Calculated properties

- tetragonal LiIn₃Mn₄Sn₄ in I4mm, No. 107: HSE12s (remark: another spin order may be lower) total magnetic moment 17.33 μB/formula unit
- trigonal CoZr₄N₄ in P3m1, No. 156: r2SCAN (remark: the magnetic order is undecided) total magnetic moment 2.0 μB/formula unit
- tetragonal InNbF₆ in P4₂/mcm, No. 132: r2SCAN+rVV10 total magnetic moment 0.00 μB/formula unit
- cubic Ra₂ScPaO₆ in Fm3̄m, No. 225: r2SCAN+rVV10 total magnetic moment 0.00 μB/formula unit
- cubic NaLi₂Bi in Fm3̄m, No. 225: r2SCAN+rVV10 total magnetic moment 0.00 μB/formula unit
- Rb3Cu3Bi2 in R-3m: r2SCAN+rVV10 total magnetic moment 0.00 μB/formula unit
- tetragonal NaCd₂GaTe₄ in I4̄2m, No. 121: r2SCAN+rVV10 total magnetic moment 0.00 μB/formula unit
- Fe6ZnGe6 in P6/mmm: r2SCAN total magnetic moment 0.00 μB/formula unit